DFT results

At the DFT-r2SCAN level, the a-Sr₀.₆Y₀.₄O₁.₂/GaN interface (remark: a learned potential made the glass) shows a dielectric film density of 4.46 g/cm3 and an electronic dielectric constant of the gate insulator of 3.41.
According to DFT-r2SCAN, the a-Si₀.₉Sr₀.₁O₁.₉/GaN interface (remark: a learned potential made the glass) has a dielectric film density of 2.480 g/cm3 and an electronic dielectric constant of the gate insulator of 2.225.
According to DFT-r2SCAN, the a-Y₀.₈Ti₀.₂O₁.₆/InAlAs₂ interface (remark: a learned potential made the glass; this method failed its lab check) has a dielectric film density of 4.732 g/cm3 and an electronic dielectric constant of the gate insulator of 3.959.